At the PBEsol level, orthorhombic Ca₃S₂Se [Immm] shows a lowest Γ-point phonon frequency excluding acoustic modes (imaginary reported as negative) of 122.8 1/cm, an average linear CTE at 300 K of 13.62 ppm/K, a Grüneisen parameter at 300 K of 1.435, a heat capacity at constant pressure (300 K) of 142.20 J/(mol K) and a S at 298.15 K of 182.88 J/(mol K).